First-principles data

compound	space group	method	ΔH<sub>f</sub> [eV/atom]
Ba<sub>4</sub>RhAg	C2/c, No. 15	r²SCAN	-0.19